DFT results

| Formula | Space group | Method | Result |
|---|---|---|---|
| NbMo₂WS₈ | #187 | PBE+D3(BJ) | volume of the unit cell 211.0 Å³; number of formula units Z 1 |
| RhCd | #221 | r2SCAN | cell volume (2 atoms) 32.58 Å³; volume per atom 16.29 Å³ |
| Ni₅Ag | #123 | EAM (force field) | conventional cell volume 72.77 Å³; number of formula units Z 1; volume per atom 12.13 Å³ |
| Au2Ag2In | C2/m | HSE06 | unit-cell volume (Z = 2) 183.0 Å³ |